CrB-type vanadium monoboride / DFT (PBEsol) / unit cell volume (8 atoms) 70.82 Å³
Mg3CuZn2CdSi2 in Amm2 / DFT (PBEsol) / unit cell volume (18 atoms) 305.6 Å³
Hf2W3N5 in P-6m2 / DFT (PBE) / unit cell volume (Z = 1) 109.7 Å³ / volume per atom 10.97 Å³
TaCu2 in Immm / r2SCAN meta-GGA / unit cell volume 82.06 Å³ / number of formula units Z 2
fluorite-type CoSi2 in Fm-3m / RPBE / unit cell volume 156.0 Å³ / number of atoms in the cell 12
Zr4Ti2NbMoSi8 in Cm / DFT (PBE) / unit cell volume 522.6 Å³ / number of formula units Z 2
beta-YPS in C2/m / r2SCAN meta-GGA / unit cell volume 287.0 Å³ / number of atoms in the cell 22
Au3In in Pmmn / r2SCAN+D3(BJ)-ATM / unit cell volume (8 atoms) 145.7 Å³
Hg3Se2Cl2 in I2_13 / r2SCAN+rVV10 / unit cell volume 743.1 Å³ / number of formula units Z 4 / volume per atom 26.54 Å³
CdO in I4/m / HSE06 hybrid DFT / unit cell volume 309.4 Å³ / number of formula units Z 8 / volume per atom 19.34 Å³
ZrScAgHg5 in Amm2 / r2SCAN meta-GGA / unit cell volume (16 atoms) 333.0 Å³
TbIrH3 in Cmcm / r2SCAN meta-GGA / unit cell volume (20 atoms) 203.2 Å³
Be2Cd3STe4 in Imm2 / HSE12s / unit cell volume (20 atoms) 547.1 Å³
ZrPd3B in Pm-3m / DFT-LDA / unit cell volume 72.30 Å³ / number of formula units Z 1
KCdFBr2 in P21/m / DFT (PBEsol) / unit cell volume (10 atoms) 279.4 Å³
Sr2AuCuAs2 in P-6m2 / BLYP / unit cell volume 153.4 Å³ / number of formula units Z 1